DFT results

orthorhombic GaCr [Cmcm, no. 63] | mBEEF | magnetic moment per atom: 0.56 μB per atom
Ba2LaRuO6 [R-3], +2% uniaxial strain along [0001] | mBJ (remark: not the ground state) | magnetic moment per atom: 0.30 μB per atom
NaPdH2F8 [P-1] | r2SCAN+rVV10 | magnetic moment per atom: 0.08 μB per atom
cubic barium iridium trioxide (BaIrO$_3$) [Pm$\bar{3}$m, no. 221] | AM05 | magnetic moment per atom: 0.00 μB per atom; vs experiment: BaIrO3 (9R, C2/m): saturation moment per atom 0.006 μB (single crystal, weak ferromagnetism, approximate, below Tc)
orthorhombic palladium disulfide (PdS$_2$) [Pnnm, no. 58] | r2SCAN | magnetic moment per atom: 0.00 μB per atom
tetragonal Bi$_2$Pt$_2$MgLu [P$\bar{4}$m2, no. 115] | r2SCAN+rVV10 | magnetic moment per atom: 0.00 μB per atom
tetragonal Ga$_2$Ni$_3$IrCo$_2$ [P$\bar{4}$m2, no. 115], +0.75% biaxial strain in the (001) plane | AM05 | magnetic moment per atom: 0.54 μB per atom
Ba4Mn2Ti2O11 [P42/mmc] | r2SCAN (remark: the magnetic order is undecided) | magnetic moment per atom: 0.00 μB per atom
orthorhombic NiFe$_7$ [Pmmm, no. 47] | r2SCAN | magnetic moment per atom: 2.47 μB per atom
tetragonal MnCu$_4$Te$_4$ [I$\bar{4}$2m, no. 121] | r2SCAN | magnetic moment per atom: 0.40 μB per atom
monoclinic Ag$_6$BiO$_{11}$C [Cc, no. 9] | r2SCAN (remark: the magnetic order is undecided) | magnetic moment per atom: 0.03 μB per atom
orthorhombic NbCoSr$_3$O$_7$ [Aea2, no. 41] | PBE+U | magnetic moment per atom: 0.00 μB per atom